DFT results

Task: estimate the r²SCAN result for the Ag-Zn compound Ag6Zn7 (R-3m).
Answer: color coordinate L* 87, CIELAB a* 1, CIELAB yellow-blue coordinate b* 0.00 and CIELAB chroma C* 1

Q: What does HSE give for the cadmium tin selenide Cd3SnSe4 (I-42m)?
A: The calculated E_g^dir is 2.165 eV.